{"formula": "W6Mo", "sg": "Fmmm", "xc": "EAM (force field)", "conventional cell volume (28 atoms) [Å³]": 443.7}
{"formula": "TiTa2Mo3", "sg": "P4/mmm", "xc": "PBEsol", "conventional cell volume [Å³]": 96.13, "number of atoms in the cell": 6}
{"formula": "PtNi3Ge2Si2", "sg": "Pm", "xc": "AM05", "conventional cell volume (Z = 1) [Å³]": 106.1, "volume per atom [Å³]": 13.27}
{"formula": "AgBSe2", "sg": "Cm", "xc": "r2SCAN+rVV10", "conventional cell volume (16 atoms) [Å³]": 374.1}
{"formula": "CeMg", "sg": "Pm-3m", "xc": "PBEsol", "conventional cell volume (Z = 1) [Å³]": 53.05, "volume per atom [Å³]": 26.52}
{"formula": "BaNi2TiO6", "sg": "C2/m", "xc": "r2SCAN+U", "conventional cell volume [Å³]": 1965, "number of formula units Z": 16}
{"formula": "TiW2RuN4", "sg": "P-3m1", "xc": "r2SCAN", "conventional cell volume (8 atoms) [Å³]": 79.66}
{"formula": "InGaS3", "sg": "P6_1", "xc": "r2SCAN+rVV10", "conventional cell volume [Å³]": 698.4, "number of formula units Z": 6, "volume per atom [Å³]": 23.28}
{"formula": "BaSrIn4P4", "sg": "P-3m1", "xc": "r2SCAN", "conventional cell volume (10 atoms) [Å³]": 272.6}
{"formula": "Cu5O4(O2)", "sg": "P-1", "xc": "r2SCAN+U+rVV10", "conventional cell volume [Å³]": 107.2, "number of formula units Z": 1}
{"formula": "InCu2Ga3O6", "sg": "C2/m", "xc": "PBEsol", "conventional cell volume (24 atoms) [Å³]": 279.4}
{"formula": "Y2HfInN", "sg": "P4/mmm", "xc": "TM", "conventional cell volume (Z = 1) [Å³]": 101.9}
{"formula": "AgCuCdSiS4", "sg": "Pc", "xc": "r2SCAN", "conventional cell volume [Å³]": 330.4, "number of formula units Z": 2}
{"formula": "scheelite-type barium tungstate", "sg": "I4_1/a", "xc": "PBEsol", "conventional cell volume (Z = 4) [Å³]": 394.8, "volume per atom [Å³]": 16.45}
{"formula": "CaNiCr2O6", "sg": "C2/c", "xc": "PBE", "conventional cell volume (Z = 4) [Å³]": 483.2}
{"formula": "In2RuAlO6", "sg": "R-3", "xc": "r2SCAN", "conventional cell volume (hexagonal axes, 30 atoms) [Å³]": 325.9}
{"formula": "CsRb3TlBr5", "sg": "P1", "xc": "HSE12s", "conventional cell volume (Z = 1) [Å³]": 427.0}
{"formula": "Pt2ZnGe2", "sg": "P-3m1", "xc": "PET-OMAD-S (machine-learned potential)", "conventional cell volume (Z = 1) [Å³]": 82.99}
{"formula": "BaCa3Ge2", "sg": "Pmc2_1", "xc": "SevenNet-l3i5 (machine-learned potential)", "conventional cell volume (12 atoms) [Å³]": 375.6}
{"formula": "MnScThO5", "sg": "P2_1/c", "xc": "r2SCAN+U", "conventional cell volume [Å³]": 391.4, "number of formula units Z": 4, "volume per atom [Å³]": 12.23}
{"formula": "BePdS2", "sg": "P42/mmc", "xc": "r2SCAN", "conventional cell volume [Å³]": 132.6, "number of formula units Z": 2}
{"formula": "Rb2KRhCl6", "sg": "P-3m1", "xc": "PBEsol", "conventional cell volume (Z = 1) [Å³]": 320.2}
{"formula": "Ag2ZrBr6", "sg": "P-31m", "xc": "r2SCAN+rVV10", "conventional cell volume [Å³]": 249.4, "number of atoms in the cell": 9}
{"formula": "SnPbSi4Ge6", "sg": "Cm", "xc": "PET-OMat-S (machine-learned potential)", "conventional cell volume (24 atoms) [Å³]": 591.1}